Computed values

| Formula | Symmetry | Method | Result |
|---|---|---|---|
| AuRhF6 | C2/m | r2SCAN+rVV10 | unit cell volume 203.5 Å³; number of formula units Z 2 |
| CaCd$_2$ | Imma, #74 | WC | unit cell volume 300.1 Å³; number of atoms in the cell 12 |
| CdZn$_3$O$_4$ | P3m1, #156 | DFT-PBEsol | unit cell volume (8 atoms) 102.8 Å³ |
| MgBe$_2$P$_2$ | P$\bar{3}$m1, #164 | r2SCANh | unit cell volume 71.20 Å³; number of formula units Z 1 |